DFT results

PdCo2GeSi2 (#123) | GGA-PBEsol | density 8.075 g/cm³ | mean distance to the nearest neighbour 2.435 Å | lattice constant a 2.783 Å | lattice constant c 9.373 Å | mean distance from the Pd site to its 8 nearest neighbours 2.638 Å
skutterudite Ir2Sn3Te3, Ir-193 Mossbauer data | r2SCAN+rVV10 | mean isomer shift against Ir metal -0.61 mm/s
RhCoZrMg (#99) | r²SCAN | states at the Fermi level 0.34 per eV per atom
orthorhombic Ca3AsN | AMSET without the carriers' screening of phonons (r2SCAN's bands fitted to HSE06's, with spin-orbit coupling) | mobility of holes at 600 K by AMSET 12 cm²/(V s) | peak power factor with holes at 600 K by AMSET 5.5 μW/(cm K²) | Seebeck coefficient with 10¹⁹ holes per cm³ at 600 K by AMSET 330 μV/K | peak figure of merit with holes at 600 K for an assumed lattice 0.23 | mobility of holes at 600 K by AMSET along the second-best axis 12 cm²/(V s) | rate at which polar phonons scatter holes in the pure crystal at 600 K 267.2 per ps
NiPt2Co3Fe2 (#38) | GGA-PBEsol | lattice constant a 2.801 Å | lattice constant b 5.552 Å | lattice constant c 12.28 Å | density 12.82 g/cm³ | mean distance to the nearest neighbour 2.444 Å
WN contact to Ge(100) | r²SCAN | interface energy -0.30 J/m²
HgLuYO2 (#107), same cell size and shape as YLuAgO2 | GGA-PBEsol | density of states within about 0.2 eV of the Fermi level 0.232 states/eV per atom
SrCaTi2O6 (I-42m), on the lattice of SrCaHf2O6 | r2SCAN+rVV10 | electron effective mass 0.84 electron masses
ordered InAs0.875P0.125 (#216), n-type conduction | HSE06 + spin-orbit coupling | highest power factor over relaxation time (300 K) 0.68 ×10¹⁰ W/(m K² s) | highest power factor over relaxation time (600 K) 1.9 ×10¹⁰ W/(m K² s) | highest power factor over relaxation time (900 K) 3.6 ×10¹⁰ W/(m K² s)
GaTe0.75S0.25 (#194), random mixed crystal | r2SCAN+rVV10 | volume 28.5 Å³ per atom
PdSe2 (P21/c) | r2SCAN+rVV10 | highest phonon frequency 267 cm-1 | mean phonon frequency 160 cm-1 | Debye temperature of the mean phonon frequency 307 K | widest phonon gap 0 cm-1 | zero point energy 29.7 meV/atom | isochoric specific heat at 298 K 0.267 J/(g K)
cesium europium bromide(010) (#62), terminated by half a layer of CsBr over Br | r2SCAN+rVV10 | moment within spheres of topmost atoms (Eu) 6.88 μB
Ca4SbAsBr2 (#10) | r2SCAN + spin-orbit coupling | r2SCAN gap with the coupling 1.25 eV
IrSrBa3O6(11-20) (#167), terminated by 2 Ba over 2 O, from the bulk band edges | r²SCAN | surface electron affinity 1.87 eV
SnRhBa (#12) | r²SCAN (remark: metallic, and in good metals electrons carry most of the heat) | bulk over shear modulus 1.66 | longitudinal sound speed 2.97 km/s | transverse sound speed 1.72 km/s | mean sound speed 1.91 km/s | Debye temperature 186 K | minimum lattice thermal conductivity 0.38 W/(m K)
SnTi2Ba3O9 (#164), neutral Vac_O defect (next to 1 Sn and 1 Ti), 30-atom supercell, referenced to the pure elements | HSE06 (remark: doubtful: it includes the strain energy of another functional's geometry) | formation energy 3.88 eV
Zn2Ca (#227) | r2SCAN+SOC | density of states within about 0.2 eV of the Fermi level 0.474 states/eV per atom
GaZrPt2 (#225) | r²SCAN | plasma frequency 5.99 eV | rms Fermi velocity 6.65 ×10⁵ m/s | resistivity times mean free path 9.36 ×10⁻¹⁶ Ω m²
Co5AlCu (I4mm) | EAM (force field) (remark: doubtful: it relaxed to a cell whose proportions differ from the given one's by over 8%) | lowest optical phonon at the zone centre (negative if imaginary) 75.22 cm⁻¹
bixbyite indium oxide (#206), Ge_In-W_In complex | HSE06 (remark: shallow levels aren't counted) | highest stable charge 4 e | lowest stable charge 2 e
CaMg3Si4O12 (C2) | r2SCAN+rVV10 | magnetic moment 0.00 μB per atom
U4Os7Si6 (Im-3m) | r²SCAN | largest atomic moment 1.86 μB | magnetisation 0.00 T | size of the spin polarisation at Fermi level 0.00 % | lead of parallel spins over the best other order -62 meV per magnetic atom
AlAcBaTe4 (#11) | r2SCAN+rVV10 | energy above hull 22 meV/atom | cohesive energy 4.33 eV/atom | density 5.86 g/cm³ | formation energy with spin-orbit coupling -1.487 eV/atom
Pd3PtZr2Si4 (#115) | vdW-DF2 | density of states within about 0.2 eV of the Fermi level 0.478 states/eV per atom
SrVTeO6 (P-31c) | HSE06 | sizes of the largest moments within atomic spheres (V) 0.80 μB
CdBaCs2As2 (#107) | B1WC | computed band gap 1.04 eV
Sr3ScB3O9 (#148) | GW (G₀W₀@r2SCAN) | computed least direct gap 8.23 eV | quasiparticle weight at valence top 0.79 | quasiparticle weight at conduction bottom 0.81 | computed band gap with spin-orbit coupling 8.17 eV | computed least direct gap with spin-orbit coupling 8.23 eV
TbHg(100)/hexagonal Si3N4(10-10) junction | r2SCAN+rVV10 | shortest distance across 2.24 Å | interface dipole -1.50 eV
Al2Ga4PSb5 (#156), +2.25% strain along the [1-100] axis, no transverse cell relaxation | HSEsol | computed smallest direct gap 0.231 eV
In2MgNaBr5 (#36) | r2SCAN+rVV10 | quadrupole coupling size (Mg) 1.04 MHz | highest NQR line (Mg) 0.278 MHz
PdRu4Sc5 (#123) | r²SCAN | plasma energy 5.5 eV | root mean square Fermi speed 0.60 ×10⁶ m/s | states of both spins at Fermi level 0.54 per eV per atom | electron phonon coupling lambda 0.23 | transport electron phonon coupling 0.22 | phonon energy below which half of the transport coupling lies 18 meV
K2PbCl2F2 (I4/mmm) | r2SCAN+rVV10 | volume 25.9 Å³ per atom